Calculated properties

the study of a defect (r2SCAN+rVV10, against HSE06's band edges) run on AsInSe4Zn4 (space group R3m), copper substituting for zinc finished: E_form (mid-gap Fermi level, growth conditions favoring the defect) = -0.20 eV
the study of a defect (r2SCAN+rVV10, against HSE06's band edges) run on In3GaSb4 (space group I-42m), interstitial P finished: E_form (mid-gap Fermi level, growth conditions favoring the defect) = 2.73 eV, energy to form the interstitial from its elemental reservoir at a mid-gap Fermi level = 2.11 eV
the study of a defect (r2SCAN+rVV10, against HSE06's band edges) run on HfO3Pb (space group P21/c), nitrogen substituting for oxygen finished: E_form (mid-gap Fermi level, growth conditions favoring the defect) = 2.91 eV
the study of a defect (r2SCAN+rVV10, against HSE06's band edges) run on TmCu3I3Br3 (space group P-31m), interstitial H finished: E_form (mid-gap Fermi level, growth conditions favoring the defect) = 1.20 eV, H⁺ interstitial formation energy at the valence band edge = 1.35 eV
the study of a defect (r2SCAN, against HSE06's band edges, with one trapped carrier's self-interaction removed) run on BaO11Ti5 (space group P21/c), aluminum in an interstitial position finished: E_form (mid-gap Fermi level, growth conditions favoring the defect) = -4.02 eV, energy to form the interstitial from its elemental reservoir at a mid-gap Fermi level = -6.64 eV
the study of a defect (r2SCAN+rVV10, against HSE06's band edges) run on TiS2 (space group R-3m), interstitial Cl finished: E_form (mid-gap Fermi level, growth conditions favoring the defect) = 1.78 eV, energy to form the interstitial from its elemental reservoir at a mid-gap Fermi level = 0.43 eV
the study of a defect (r2SCAN+rVV10, against HSE06's band edges) run on 3R-MoSe2 (space group R3m), sulfur in an interstitial position finished: E_form (mid-gap Fermi level, growth conditions favoring the defect) = 2.93 eV, energy to form the interstitial from its elemental reservoir at a mid-gap Fermi level = 2.57 eV
the study of a defect (r2SCAN, against HSE06's band edges) run on stannite-type Cu2GeHgS4, hydrogen in an interstitial position finished: E_form (mid-gap Fermi level, growth conditions favoring the defect) = 1.35 eV
the study of a defect (r2SCAN, against HSE06's band edges, with one trapped carrier's self-interaction removed) run on chalcopyrite GaLiTe2, zinc substituting for gallium finished: E_form (mid-gap Fermi level, growth conditions favoring the defect) = -0.04 eV
the study of a defect (r2SCAN, against HSE06's band edges, with one trapped carrier's self-interaction removed) run on forsterite (Mg2SiO4) (space group Pnma), In on Si's site finished: E_form (mid-gap Fermi level, growth conditions favoring the defect) = 1.95 eV